## K2Bi2PaS6 (C2/m)
r2SCAN+rVV10 shifted to the HSE06 gap results
n(589 nm, E ⊥ ab): 2.30
na(589 nm): 2.65
b-axis refractive index at 589 nm: 2.67